We ran r2SCAN+U shifted to the HSE06 gap on YMn3Al4O12 (space group Im-3) and found that its lowest photon energy with direct absorption coefficient α_dir ≥ 10 μm⁻¹ is 4.83 eV, its absorption coefficient at 589 nm from direct transitions is 0.00 per μm and its ideal PCE at 0.5 μm absorber thickness (direct transitions only) is 0.0 %.
We ran DFT-r2SCAN on CeFeSi-type GdTiGe and found that its bulk modulus K is 87 GPa.
When CaAu5Pb2 (space group Immm) is calculated with DFT-PBEsol, the V/N is 22.6 Å3/atom.
We ran DFT-r2SCAN on SrBi2PtO6 (strontium bismuth platinum oxide) (space group R3) (remark: has imaginary modes) and found that its minimum phonon frequency (negative if imaginary) is -33 cm^-1, its maximum phonon frequency is 648 cm^-1 and its highest long-wavelength LO phonon frequency ωLO is 646 cm^-1.
We ran DFT-HSE06 on a substitutional Hf impurity at the Ga site neighboring a substitutional Hf impurity at the Ga site in monoclinic Ga2O3 and found that its pairing energy (energy released on pairing) for (Hf_Ga-Hf_Ga)²⁺ formed from Hf_Ga⁺ + Hf_Ga⁺ is -0.32 eV.
We ran DFT-r2SCAN on ordered Cs0.5K0.5Si (space group I41/acd) and found that its volumetric mass density is 2.75 g cm⁻³, its energy relative to competing phases is 34 meV atom⁻¹ and its cohesive energy is 2.84 eV atom⁻¹.
When monolayer MoSi2N4 stacked on monolayer Bi2Se3 is calculated with r2SCAN+rVV10, the adhesion energy is 15.9 meV/Å², the vdW gap width is 3.37 Å and the interface dipole Δ is -0.124 eV.
We ran DFT-r2SCAN on SrAgScS3 (strontium silver scandium sulfide) (space group P21/m) and found that its V/N is 21.8 Å3/atom.
When the Ca-Pd-Ag compound Ca4Pd2Ag5 (space group P2/m) is calculated with DFT-r2SCAN, the DOS at EF is 0.33 per eV per atom.
When TiPt7Si2 (space group I4/mmm) is calculated with DFT-r2SCAN (remark: metallic, and in good metals electrons carry most of the heat), the Pugh's ductility index (B/G) is 2.55, the compressional wave velocity is 4.79 km/s, the shear-wave speed cs is 2.43 km/s, the average acoustic velocity is 2.72 km/s, the characteristic Debye temperature Θ is 327 K and the amorphous limit of the lattice thermal conductivity is 0.87 W/mK.
We ran DFT-r2SCAN on Ca4PdAg3 (space group Pmm2) and found that its V/N is 25.9 Å3/atom.
When C12H11NO3S2 (space group P21) is calculated with r2SCAN+rVV10, the shortest C–H bond length is 1.08 Å, the shortest C–O bond length is 1.19 Å, the C–C nearest-neighbor distance is 1.35 Å, the shortest C–N bond length is 1.36 Å, the shortest O–N bond length is 1.37 Å and the shortest C–S bond length is 1.66 Å.
We ran r2SCAN+rVV10 with HSE06 band edges on Te on the Ga site in Ga2TeSe2 (space group I41md) (optimal growth conditions for forming the defect) (remark: further charges may be stable; From another starting structure this defect rearranged the whole cell, so a lower form exists, its energies are upper limits, and its levels may be wrong) and found that its formation energy (charge +3, Fermi level at VBM) is 1.41 eV, its formation energy (charge +2, Fermi level at VBM) is 1.26 eV, its formation energy (charge +1, Fermi level at VBM) is 1.14 eV, its formation energy (charge 0, Fermi level at VBM) is 1.71 eV, its formation energy (charge -1, Fermi level at VBM) is 2.85 eV and its formation energy (charge -2, Fermi level at VBM) is 4.72 eV.
We ran r2SCAN + SOC on the Ti-V-Ga compound TiV5Ga2 (space group P-4m2) and found that its magnetic anisotropy constant K is 0.11 MJ/m³ and its spin magnetisation is 0.15 T.
We ran DFT-r2SCAN on the La-Cd-Tl compound LaCdTl (space group P63/mmc) and found that its La magnetic moment is 0.14 Bohr magnetons.
When SrWN3 (strontium tungsten nitride) (space group P1) is calculated with r2SCAN+rVV10, the volumetric mass density is 7.35 g cm⁻³, the energy relative to competing phases is 56 meV atom⁻¹ and the cohesive energy is 5.82 eV atom⁻¹.
We ran HSE06 + SOC on electrons in the conduction band of Ag3In(PO4)2 (space group C2/m) and found that its peak thermoelectric power factor per relaxation time at 300 K is 2.7 ×10¹⁰ W/(m K² s), its peak thermoelectric power factor per relaxation time at 600 K is 7.7 ×10¹⁰ W/(m K² s) and its peak thermoelectric power factor per relaxation time at 900 K is 14 ×10¹⁰ W/(m K² s).
When Ta2S (tantalum sulfide) (space group P4/nmm) is calculated with vdW-DF3-opt2, the volumetric mass density is 13.00 g cm⁻³, the energy relative to competing phases is 38 meV atom⁻¹ and the electronic DOS g(EF) is 0.64 per eV per atom.
When BiTeSe (space group C2/m) is calculated with r2SCAN + SOC (remark: The undoped crystal's own electrons and holes change the coefficient by 10 μV/K or more up to 10¹⁹ per cm³ at 600 K and up to 10²⁰ at 900 K, and the second set's often at heavier doping and lower temperature too. Those values hang on the gap, and on giving electrons and holes the same relaxation time. r2SCAN usually makes a gap too narrow. HSE06 gives these bands a gap of 0.33 eV), the intrinsic Seebeck coefficient at 300 K with DOS scattering is 144 μV/K, the intrinsic Seebeck coefficient at 600 K with DOS scattering is 57 μV/K and the intrinsic Seebeck coefficient at 900 K with DOS scattering is 16 μV/K.
When the (107) surface plane of Ce-Ni-Ga compound Ce2NiGa10 (space group I4/mmm) (terminated by Ga over 2 Ga) is calculated with DFT-r2SCAN, the azimuthally averaged tensile surface stress is 2.0 N/m.
When cubic antiperovskite Ni3CuN is calculated with r2SCAN + SOC, the Ni orbital moment for magnetization along the a axis is 0.025 Bohr magnetons and the N orbital moment for magnetization along the a axis is 0.003 Bohr magnetons.
We ran r2SCAN+rVV10 on Fr2NaAlAs2 (francium sodium aluminum arsenide) (space group Ibam) and found that its Al 3p PDOS per atom integrated over occupied states is 1.9, its As 4s PDOS per atom integrated over occupied states is 1.6, its barycentre of the filled part of the As 4s band referenced to the valence band edge Ev is -9.60 eV, its As 4p PDOS per atom integrated over occupied states is 4.4 and its barycentre of the filled part of the As 4p band referenced to the valence band edge Ev is -1.36 eV.
When the (0001) surface of In2TeSe (space group P-6m2) (ending in Se over In, from the bulk band edges) is calculated with DFT-HSE06, the valence band maximum below the vacuum level is 5.39 eV.
When Y2Ni3AlGe4 (space group P-4m2) is calculated with DFT-r2SCAN, the yttrium electric field gradient (Vzz) is 4.08 ×10²¹ V/m², the yttrium electric field gradient (EFG) asymmetry parameter is 0.08, the aluminum electric field gradient (Vzz) is -0.82 ×10²¹ V/m², the aluminum electric field gradient (EFG) asymmetry parameter is 0.00, the Al quadrupolar coupling magnitude is 2.91 MHz and the highest Al NQR frequency is 0.873 MHz.
When the Sc-Hf-Zr compound ScHf2Zr (space group Imm2) is calculated with DFT-r2SCAN, the scandium electric field gradient (Vzz) is -1.45 ×10²¹ V/m², the scandium electric field gradient (EFG) asymmetry parameter is 0.86, the Sc quadrupolar coupling magnitude is 7.71 MHz, the highest Sc NQR frequency is 1.52 MHz, the hafnium electric field gradient (Vzz) is 17.2 ×10²¹ V/m² and the hafnium electric field gradient (EFG) asymmetry parameter is 0.03.
When Sc4Rh7Ge6 (scandium rhodium germanide) (space group Im-3m) is calculated with DFT-r2SCAN, the interband imaginary permittivity ε″ at 3 eV is 16 and the interband imaginary permittivity ε″ at 5 eV is 8.1.
When WIrB4 (tungsten iridium boride) (space group P-6m2) is calculated with DFT-r2SCAN, the DOS at EF is 0.31 per eV per atom.
We ran DFT-r2SCAN on the Ti-Ni-Rh compound TiNi4Rh (space group P6/mmm) and found that its total magnetic moment per atom is 0.24 μB per atom.
We ran LDA (VWN) on Cr2Nb2C3 (chromium niobium carbide) (space group C2/m) and found that its density of electronic states g(E) within roughly 0.2 eV on either side of the Fermi level is 0.535 states/eV per atom.
We ran r2SCAN+rVV10 on ScOBr (space group Pmmn) and found that its hull distance is 0.0 meV atom⁻¹, its cohesive energy is 5.93 eV atom⁻¹ and its volumetric mass density is 3.87 g cm⁻³.
We ran r2SCAN+rVV10 on TaOBr2Cl (space group C2/m) and found that its maximum phonon frequency is 919 cm^-1, its highest long-wavelength LO phonon frequency ωLO is 792 cm^-1, its mean phonon frequency is 202 cm^-1, its first-moment Debye temperature is 388 K, its maximum phonon gap is 44 cm^-1 and its energy of zero-point lattice vibrations is 37.6 meV atom⁻¹.
We ran EAM (force field) on 2H Cu3Al martensite (remark: doubtful: it relaxed to a cell whose proportions differ from the given one's by over 8%) and found that its V/N is 13.2 Å3/atom.